When C15 ZrMo2 (space group Fd-3m) is calculated with DFT-r2SCAN, the unit-cell volume (Z = 8) is 439.0 Å³ and the volume per atom is 18.29 Å³.
When Li3Zn (space group No. 139) is calculated with DFT-PBEsol, the conventional cell volume (8 atoms) is 127.1 Å³ and the volume per atom is 15.88 Å³.
We ran DFT-r2SCAN on YSnF7 (space group No. 14) and found that its volume of the conventional unit cell (Z = 4) is 523.1 Å³.
When germanium(IV) oxide (GeO2) (space group No. 181) is calculated with DFT-PBE, the unit cell volume (Z = 3) is 151.9 Å³.
We ran PET-MAD-S 1.6 (machine-learned potential) on W2MoO9 (space group No. 65) and found that its conventional cell volume is 357.6 Å³ and its number of atoms in the cell is 24.
We ran DFT-r2SCAN on Tc4RuB2 (space group C2/c) and found that its cell volume (Z = 4) is 330.1 Å³.
When Mn5Fe3 (space group Cmmm) is calculated with MEAM (force field), the unit-cell volume is 195.0 Å³, the number of atoms in the cell is 16 and the volume per atom is 12.19 Å³.
When Co7Pt (space group Fm-3m) is calculated with DFT-r2SCAN, the cell volume is 370.2 Å³, the number of atoms in the cell is 32 and the volume per atom is 11.57 Å³.
When Co5Fe3 (space group No. 65) is calculated with DFT (LDA), the unit cell volume is 167.0 Å³, the number of formula units Z is 2 and the volume per atom is 10.44 Å³.
We ran PET-OMAD-S (machine-learned potential) on Hf3Ge3N8 (space group No. 166) and found that its unit-cell volume (hexagonal axes) is 487.1 Å³ and its number of atoms in the cell is 42.
We ran DFT-r2SCAN on BaEuAg2Te2F2 (space group No. 99) and found that its cell volume is 189.6 Å³ and its number of atoms in the cell is 8.
We ran SevenNet-0 (machine-learned potential) on CsGaO2 (space group No. 12) and found that its volume of the unit cell is 123.6 Å³ and its number of formula units Z is 2.
When C40 WAl2 is calculated with DFT-r2SCAN, the cell volume (9 atoms) is 136.7 Å³ and the volume per atom is 15.19 Å³.
We ran DFT-r2SCAN on zinc molybdenum oxide (ZnMoO4) (space group No. 14) and found that its unit cell volume (Z = 4) is 334.6 Å³.
When Mg6RhPt5 (space group No. 65) is calculated with BEEF-vdW, the unit cell volume is 384.5 Å³ and the number of atoms in the cell is 24.
We ran MEAM (force field) on Ni3Fe2Co3 (space group No. 6) and found that its volume of the unit cell (8 atoms) is 90.64 Å³.
We ran DFT-PBEsol on Y2AgAu (space group No. 225) and found that its volume of the conventional unit cell is 361.5 Å³, its number of atoms in the cell is 16 and its volume per atom is 22.59 Å³.
We ran DFT-r2SCAN on HfSb (space group No. 194) and found that its unit cell volume (Z = 2) is 99.32 Å³.
We ran rev-vdW-DF2 on Ge2SeS (space group No. 11) and found that its volume of the conventional unit cell is 178.2 Å³ and its number of formula units Z is 2.
We ran r2SCAN+rVV10 on Hf3TiGe7TcF32 (space group No. 8) and found that its volume of the unit cell (Z = 2) is 1308 Å³.
When TaNbW2Mo8 (space group No. 2) is calculated with DFT-HSE06, the unit cell volume (12 atoms) is 190.0 Å³.
When NbIr3 (space group No. 194) is calculated with DFT-PBEsol, the conventional cell volume (8 atoms) is 117.0 Å³.
We ran MACE-MPA-0 (machine-learned potential) on WSi4C5 (space group R3m) and found that its conventional cell volume (hexagonal axes) is 327.7 Å³ and its number of atoms in the cell is 30.
When Mg2AuIn (space group No. 225) is calculated with MACE-MPA-0 (machine-learned potential), the unit-cell volume is 321.7 Å³ and the number of atoms in the cell is 16.
When AuAg2CuIn12 (space group No. 25) is calculated with DFT-PBEsol, the conventional cell volume (16 atoms) is 381.1 Å³.
When rock-salt aluminium nitride is calculated with CHGNet 0.3.0+D3(BJ) (machine-learned potential), the unit cell volume (8 atoms) is 65.12 Å³.
We ran r2SCAN+rVV10 on CaCu2Zn3 (space group No. 191) and found that its unit cell volume (6 atoms) is 95.04 Å³ and its volume per atom is 15.84 Å³.
We ran DFT-r2SCAN on In3GaN3As (space group No. 156) and found that its unit cell volume is 137.0 Å³ and its number of atoms in the cell is 8.
When InAl2Sb3 (space group No. 5) is calculated with DFT-HSE06, the unit-cell volume is 746.3 Å³ and the number of atoms in the cell is 24.
When Pd6InBi2 (space group P-62m) is calculated with DFT-PBEsol, the unit-cell volume is 158.3 Å³ and the number of formula units Z is 1.
We ran DFT-r2SCAN on Nb3Cu2As4 (space group No. 160) and found that its conventional cell volume (hexagonal axes) is 454.1 Å³, its number of formula units Z is 3 and its volume per atom is 16.82 Å³.
We ran DFT-PBEsol on cubic caesium silver antimony bromide and found that its unit-cell volume (40 atoms) is 1362 Å³ and its volume per atom is 34.06 Å³.